First-principles data

With r2SCAN, we obtain for rhombohedral Bi2Ti3As2O12 (R3) a net magnetic moment per formula unit of 0.00 μB.